Calculations on Tl₂UPu₂S₆ (C2/m, monoclinic) with r²SCAN+rVV10 yield an energy above hull of 56 meV/atom, a cohesive energy of 4.89 eV/atom, a density of 6.95 g/cm³ and a formation energy with spin-orbit coupling of -1.525 eV/atom.

With r2SCAN, we obtain for double perovskite Ba₂InTaO₆ (at T = 600 K) a frequency below which heat is carried (50%) of 83 cm-1 and a frequency below which heat is carried (90%) of 292 cm-1.

With HSE06, we obtain for ordered ScI₀.₅Br₁.₅ (C2/m, monoclinic) a calculated layer band gap of 0.72 eV.

Calculations on BaNi₂F₆ (P3̄1m, trigonal) with r²SCAN+U yield a mean Bader charge (Ba) of 1.77 e, a mean Bader charge (Ni) of 1.49 e and a mean Bader charge (F) of -0.79 e.

With r2SCAN, we obtain for Pt₅Cu₄Ga (P4/mmm, tetragonal) a states at Fermi level with spin-orbit coupling of 0.49 per eV per atom.

Calculations on Ir₄PtGa₅ (P4/mmm, tetragonal) with r2SCAN (remark: metallic, and in good metals electrons carry most of the heat) yield a bulk over shear modulus of 3.83, a longitudinal sound speed of 4.48 km/s, a transverse sound speed of 1.97 km/s, a mean sound speed of 2.23 km/s, a Debye temperature of 274 K and a minimum lattice thermal conductivity of 0.80 W/(m K).

Calculations on CoNi₁₂Ge₃ (P4/mmm, tetragonal) with r2SCAN yield a field gradient Vzz (Co) of -5.40 ×10²¹ V/m², a field gradient's asymmetry (Co) of 0.00, a quadrupole coupling size (Co) of 54.8 MHz and a highest NQR line (Co) of 11.8 MHz.

Calculations on Sc₂H₂Br₃Cl (P3m1, trigonal) with r²SCAN+rVV10 yield a calculated least direct gap of 3.01 eV.

With r2SCAN, we obtain for Pd3AgS (Pma2) a formation energy of -0.18 eV/atom.

With r²SCAN with spin–orbit coupling, we obtain for Li₂HPO₃·H₂O (P2₁/c, monoclinic) a r2SCAN gap with the coupling of 6.91 eV.

With r2SCAN, we obtain for K₂NaAgO₂ (P4̄m2, tetragonal) a density of 3.983 g/cm³, a mean distance to the nearest neighbour of 2.513 Å, a mean distance from Na to its 4 nearest neighbours of 2.423 Å and a mean distance from Ag to its 4 nearest neighbours of 2.423 Å.

With r2SCAN, we obtain for Tm₂CuB₄O₁₀ (P2₁/c, monoclinic) a bulk over shear modulus of 1.71, a longitudinal sound speed of 7.47 km/s, a transverse sound speed of 4.29 km/s, a mean sound speed of 4.76 km/s, a Debye temperature of 686 K and a minimum lattice thermal conductivity of 2.1 W/(m K).

Calculations on TlCuRhCl₆ (C2, monoclinic) with r²SCAN+U+rVV10 yield a Neel temperature of 3.5 K, a mean field temperature of 4.8 K, a Curie Weiss temperature of -0.56 K and a magnon bandwidth of 3.2 meV.

Calculations on BaCoF₅ (P2₁2₁2₁, orthorhombic) with r²SCAN+U yield a mean spins with what they induce (Co) of 4 μB.

With r2SCAN, we obtain for ZrIBr (Cm, monoclinic) a volume of 29.6 Å³/atom.

With r²SCAN+rVV10, we obtain for SrAuSb (P6₃/mmc, hexagonal) an electrons per atom (filled shells, Au 5d) of 9.8, a band centre from the Fermi level (filled shells, Au 5d) of -5.34 eV, an electrons per atom (filled shells, Sb 5s) of 1.7, a band centre from the Fermi level (filled shells, Sb 5s) of -10.12 eV, an electrons per atom (filled shells, Sb 5p) of 4.4 and a band centre from the Fermi level (filled shells, Sb 5p) of -3.18 eV.